* orthorhombic Al₃Ga₈Y₃ (Immm): r²SCAN energy above hull 29 meV/atom, cohesive energy 3.75 eV/atom, states at Fermi level 0.25 per eV per atom, unenhanced Sommerfeld coefficient 8.3 mJ/(mol K²), density 5.75 g/cm³